Computed values

Mg5Rh6Cu(001) [Immm, No. 71], 6.5 Å slab by r2SCAN+SOC → work function 4.4 eV